Task: estimate the r2SCAN+rVV10 result for CsRbMgI4 in P2_1/m, monoclinic.
Answer: mean atomic volume 45.5 A^3/atom